First-principles data

[r2SCAN] Pd6Pt2Sb (Immm): unscreened plasma energy of the conduction electrons = 4.09 eV, smallest principal Drude plasma energy ħω_p = 3.59 eV, Q_LSP (−ε′/ε″) at 633 nm = 0.43, fraction of incident sunlight absorbed by an opaque specimen = 32 %, daylight transmittance of a 10 nm film = 21 %, hyperbolic spectral bandwidth Δ(ħω) = 0.00 eV
[r2SCAN] monoclinic CaNi2B2 (calcium nickel boride) (C2/c): unscreened plasma energy of the conduction electrons = 2.54 eV, smallest principal Drude plasma energy ħω_p = 1.48 eV, ħω of the lowest plasmon = 16.06 eV, Q_LSP (−ε′/ε″) at 633 nm = 0.05, fraction of incident sunlight absorbed by an opaque specimen = 43 %, daylight transmittance of a 10 nm film = 29 %
[r2SCAN] orthorhombic Rh3In2Ga intermetallic (Cmmm): unscreened plasma energy of the conduction electrons = 5.01 eV, smallest principal Drude plasma energy ħω_p = 4.49 eV, ħω of the lowest plasmon = 16.95 eV, fraction of incident sunlight absorbed by an opaque specimen = 45 %, daylight transmittance of a 10 nm film = 30 %, hyperbolic spectral bandwidth Δ(ħω) = 0.00 eV
[r2SCAN] monoclinic Sc3Cu4Ga2 intermetallic (C2/m): unscreened plasma energy of the conduction electrons = 4.23 eV, smallest principal Drude plasma energy ħω_p = 3.49 eV, ħω of the lowest plasmon = 13.54 eV, Q_LSP (−ε′/ε″) at 633 nm = 0.66, fraction of incident sunlight absorbed by an opaque specimen = 39 %, daylight transmittance of a 10 nm film = 41 %
[r2SCAN+rVV10] monoclinic Ag2PS5 (Cm): unscreened plasma energy of the conduction electrons = 2.07 eV, smallest principal Drude plasma energy ħω_p = 0.62 eV, ħω of the lowest plasmon = 18.23 eV, interband transition threshold = 0.36 eV, fraction of incident sunlight absorbed by an opaque specimen = 77 %, daylight transmittance of a 10 nm film = 72 %
[r2SCAN] Mg5Pt6Sb (Immm): unscreened plasma energy of the conduction electrons = 5.14 eV, smallest principal Drude plasma energy ħω_p = 3.71 eV, ħω of the lowest plasmon = 17.30 eV, Q_LSP (−ε′/ε″) at 633 nm = 0.30, fraction of incident sunlight absorbed by an opaque specimen = 35 %, daylight transmittance of a 10 nm film = 28 %
[r2SCAN] tetragonal VCuAl2 intermetallic (P4/mmm): unscreened plasma energy of the conduction electrons = 3.49 eV, smallest principal Drude plasma energy ħω_p = 3.10 eV, ħω of the lowest plasmon = 17.77 eV, fraction of incident sunlight absorbed by an opaque specimen = 49 %, daylight transmittance of a 10 nm film = 26 %, hyperbolic spectral bandwidth Δ(ħω) = 0.00 eV
[r2SCAN] orthorhombic MgZn6Ga6 intermetallic (Immm): unscreened plasma energy of the conduction electrons = 6.71 eV, smallest principal Drude plasma energy ħω_p = 5.91 eV, ħω of the lowest plasmon = 13.25 eV, Q_LSP (−ε′/ε″) at 633 nm = 1.5, fraction of incident sunlight absorbed by an opaque specimen = 14 %, daylight transmittance of a 10 nm film = 9 %
[r2SCAN] Ag3In3Ga8 (Immm): unscreened plasma energy of the conduction electrons = 6.01 eV, smallest principal Drude plasma energy ħω_p = 5.38 eV, ħω of the lowest plasmon = 12.56 eV, Q_LSP (−ε′/ε″) at 633 nm = 1.1, fraction of incident sunlight absorbed by an opaque specimen = 18 %, daylight transmittance of a 10 nm film = 12 %
[r2SCAN] monoclinic Rh2CuZn intermetallic (C2/m): unscreened plasma energy of the conduction electrons = 5.91 eV, smallest principal Drude plasma energy ħω_p = 4.35 eV, ħω of the lowest plasmon = 21.78 eV, Q_LSP (−ε′/ε″) at 633 nm = 0.58, fraction of incident sunlight absorbed by an opaque specimen = 29 %, daylight transmittance of a 10 nm film = 22 %
[r2SCAN] orthorhombic Ba3Zn10In intermetallic (Immm): unscreened plasma energy of the conduction electrons = 3.52 eV, smallest principal Drude plasma energy ħω_p = 3.03 eV, ħω of the lowest plasmon = 10.44 eV, Q_LSP (−ε′/ε″) at 633 nm = 0.53, fraction of incident sunlight absorbed by an opaque specimen = 30 %, daylight transmittance of a 10 nm film = 22 %
[r2SCAN] Ca5Hg3 (I4/mcm): unscreened plasma energy of the conduction electrons = 2.98 eV, smallest principal Drude plasma energy ħω_p = 2.79 eV, ħω of the lowest plasmon = 3.93 eV, extent of the optically clear region above the plasmon energy = 0.00 eV, Q_LSP (−ε′/ε″) at 633 nm = 1.1, fraction of incident sunlight absorbed by an opaque specimen = 27 %